compound	symmetry	system	method	median energy of optical transitions [eV]
trigonal Sr₃Ga₃Si₂SbO₁₄	P321, #150	using the Ba₃Ga₃Si₂SbO₁₄ cell parameters	GGA-PBEsol	9.598